{"compound": "trigonal Ga2B4N3P3", "space_group": "P3m1, no. 156", "method": "HSEsol", "conventional cell volume (12 atoms) [Å³]": 129.3}
{"compound": "cubic barium yttrium oxide (BaY2O4)", "space_group": "Fd-3m, no. 227", "method": "r²SCAN", "conventional cell volume [Å³]": 986.7, "number of atoms in the cell": 56}